Calculated properties

crystal	symmetry	method	result
Ta10CoIr	C2/m	PET-OMat-S (machine-learned potential)	conventional cell volume 413.3 Å³; number of formula units Z 2
KAl2GeAs	Pnma	r2SCAN+rVV10	conventional cell volume (Z = 4) 465.4 Å³
K3NiF6	P-1	PBE+U	conventional cell volume 169.0 Å³; number of atoms in the cell 10
Ca2HfO4	Pbam	DFT (r2SCAN)	conventional cell volume 183.4 Å³; number of atoms in the cell 14; volume per atom 13.10 Å³
La3Ru2Zn4	C2/m	r2SCAN+SOC	conventional cell volume 397.7 Å³; number of formula units Z 2
WNbS4	P-6m2	r2SCAN+D3(BJ)	conventional cell volume (Z = 1) 111.7 Å³; volume per atom 18.62 Å³
AgBiCr2O8	I-4	HSE06+D3	conventional cell volume 294.0 Å³; number of atoms in the cell 24
Hf2WN3	Immm	DFT (PBEsol)	conventional cell volume (12 atoms) 130.8 Å³
La5Ag2Al	I4/mcm	DFT (r2SCAN)	conventional cell volume 971.8 Å³; number of atoms in the cell 32
LaYTiO5	P2_1/c	DFT (r2SCAN)	conventional cell volume 464.3 Å³; number of atoms in the cell 32
AuInSn2	P-3m1	DFT (PBE)	conventional cell volume (4 atoms) 110.3 Å³
BiCd4O(BO3)3	Cm	DFT (r2SCAN)	conventional cell volume (Z = 2) 439.9 Å³